Calculated properties

compound & theory & remark & result \\
\hline
Ima2 Ca2Ga2O5(010) on Cmcm MgTi2O5(001) & r2SCAN+rVV10 with HSE06 band edges & - & VBO (Ca$_2$Ga$_2$O$_5$ relative to MgTi$_2$O$_5$) 0.56 eV; CBO (Ca$_2$Ga$_2$O$_5$ relative to MgTi$_2$O$_5$) 0.11 eV \\
AlP(110) (F$\bar{4}$3m)/AlAs(110) (F$\bar{4}$3m) stack & HSE06 & - & VBO (AlP relative to AlAs) -0.72 eV \\
KBr(100) (Fm$\bar{3}$m)/WO$_3$(001) (P4/nmm) stack & r2SCAN+rVV10 with HSE06 band edges & - & VBO (KBr relative to WO$_3$) 1.54 eV; CBO (KBr relative to WO$_3$) 5.39 eV \\
I-4 ZnIn2Te4(100) on Fm-3m RbF(100) & r2SCAN+rVV10 with HSE06 band edges & - & VBO (ZnIn$_2$Te$_4$ relative to RbF) 1.99 eV; CBO (ZnIn$_2$Te$_4$ relative to RbF) -4.31 eV \\
GaN(10$\bar{1}$0) (P6$_3$mc)/SrZn$_2$As$_2$(10$\bar{1}$1) (P$\bar{3}$m1) stack & r2SCAN+rVV10 with HSE06 band edges & - & VBO (GaN relative to SrZn$_2$As$_2$) -2.03 eV; CBO (GaN relative to SrZn$_2$As$_2$) 0.08 eV \\
CdSiAs$_2$(110) (I$\bar{4}$2d)/ErAuSn(110) (F$\bar{4}$3m) stack & r2SCAN+rVV10 with HSE06 band edges & 4f levels left out & VBO (CdSiAs$_2$ relative to ErAuSn) -0.87 eV; CBO (CdSiAs$_2$ relative to ErAuSn) 0.56 eV \\
SrSnO$_3$(010) (Pnma)/Li$_3$TaO$_4$(001) (C2/c) stack & r2SCAN+rVV10 with HSE06 band edges & - & VBO (SrSnO$_3$ relative to Li$_3$TaO$_4$) 0.349 eV; CBO (SrSnO$_3$ relative to Li$_3$TaO$_4$) -2.23 eV \\
C2/c CaAl4O7(110) on P4/nmm SnO(001) & r2SCAN+rVV10 with HSE06 band edges & - & VBO (CaAl$_4$O$_7$ relative to SnO) -3.39 eV; CBO (CaAl$_4$O$_7$ relative to SnO) 2.25 eV \\
AlP(110) (F$\bar{4}$3m)/ScN(100) (Fm$\bar{3}$m) stack & r2SCAN+rVV10 with HSE06 band edges & - & VBO (AlP relative to ScN) 0.03 eV; CBO (AlP relative to ScN) 1.37 eV \\
CsO(011) (Immm)/InSe(0001) (R3m) stack & r2SCAN+rVV10 with HSE06 band edges & - & VBO (CsO relative to InSe) 0.78 eV; CBO (CsO relative to InSe) 2.89 eV \\
Fm-3m Li2Se(111) on R-3m YOF(0001) & r2SCAN+rVV10 with HSE06 band edges & - & VBO (Li$_2$Se relative to YOF) 2.85 eV; CBO (Li$_2$Se relative to YOF) -0.13 eV \\
Zn$_2$PN$_3$(100) (Cmc2$_1$)/KDyS$_2$(10$\bar{1}$4) (R$\bar{3}$m) stack & r2SCAN+rVV10 with HSE06 band edges & 4f levels left out & VBO (Zn$_2$PN$_3$ relative to KDyS$_2$) 0.145 eV; CBO (Zn$_2$PN$_3$ relative to KDyS$_2$) 1.20 eV \\
CdSe(10$\bar{1}$0) (P6$_3$mc)/HfGeO$_4$(112) (I4$_1$/a) stack & r2SCAN+rVV10 with HSE06 band edges & - & VBO (CdSe relative to HfGeO$_4$) 2.84 eV; CBO (CdSe relative to HfGeO$_4$) -1.95 eV \\
Sb$_2$TeSe$_2$(0001) (R3m)/HfZrO$_4$(001) (P2$_1$) [ferroelectric hafnia (100)] stack & r2SCAN+rVV10 with HSE06 band edges & - & VBO (Sb$_2$TeSe$_2$ relative to HfZrO$_4$) 3.13 eV; CBO (Sb$_2$TeSe$_2$ relative to HfZrO$_4$) -2.09 eV \\
P4mm PbTiO3(210) on I-42d MgSiAs2(001) & r2SCAN+rVV10 with HSE06 band edges & - & VBO (PbTiO$_3$ relative to MgSiAs$_2$) -0.901 eV; CBO (PbTiO$_3$ relative to MgSiAs$_2$) 0.200 eV \\
P63/mmc Na3As(0001) on P-3m1 MgBe2N2(0001) & r2SCAN+rVV10 with HSE06 band edges & - & VBO (Na$_3$As relative to MgBe$_2$N$_2$) 1.89 eV; CBO (Na$_3$As relative to MgBe$_2$N$_2$) -2.82 eV \\